First-principles data

## Zn3WN4 (Pmn21)
r2SCAN results
volume: 12 Å³/atom

## Dy7 Ir2 Te2 (Imm2, no. 44)
r2SCAN results
density: 10.07 g/cm³
states at Fermi level: 0.58 per eV per atom

## RbYbPt5 (P4/mmm)
r2SCAN results
largest atomic moment: 0.68 μB
magnetisation: 0.06 T
size of the spin polarisation at Fermi level: 42 %
lead of parallel spins over the best other order: 3 meV per magnetic atom

## K1 Si2 (P6₃/mmc, no. 194)
r2SCAN results
net moment: 0.0 μB/atom

## Ba2Pd2I (P63/mmc)
r2SCAN+rVV10 results
energy of formation: -1.1 eV/atom

## MnV5O6 (C2/m)
PBE+U results
remark: the magnetic order is undecided
net moment: 0.0 μB/atom

## TcBe4C3 (R-3m)
r2SCAN results
energy of formation: 0.0 eV/atom

## LiCu2Al (Fm-3m)
r2SCAN results
energy of formation: -0.2 eV/atom

## Cl2 Li5 N1 (P3̄m1, no. 164)
r2SCAN results
remark: without LO-TO splitting
top optical phonon: 663 cm-1

## Cs2 F6 S1 (P4mm, no. 99)
HSE06 results
theoretical least direct gap: 4.78 eV

## OsReO6 (P4/mmm)
r2SCAN results
largest atomic moment: 0.16 μB
magnetisation: 0.00 T
size of the spin polarisation at Fermi level: 0.0 %
lead of parallel spins over the best other order: -4 meV per magnetic atom

## rubidium hexahydroxostannate (R3̄, no. 148)
r2SCAN+rVV10 results
density: 3.93 g/cm³
energy above competing phases: -29 meV/atom
cohesive energy: 3.90 eV/atom

## Co4 Ge4 Mg3 (I4/mmm, no. 139)
r2SCAN results
density: 6.04 g/cm³
cohesive energy: 3.75 eV/atom
states at Fermi level: 0.346 per eV per atom

## 4H-germanium
PET-OMAD-S (machine-learned potential) results
bulk modulus: 62 GPa
experiment: Ge (Fd-3m): bulk modulus 76 GPa (isotropic aggregate from single-crystal elastic data)

## ordered Sn₀.₅Si₀.₅O₂ (P2, no. 3), under uniaxial strain of +1.5% in the [010] direction, other dimensions fixed
PBE results
theoretical smallest direct gap: 2.610 eV

## MnI₂·2H₂O (C2/m, no. 12)
r2SCAN+rVV10 results
volume: 17 Å³/atom